TiNiCu2 (space group F-43m, #216) | LDA (remark: doubtful: it includes the strain energy of another functional's geometry) | energy relative to the P4/nmm phase: 27.27 meV atom⁻¹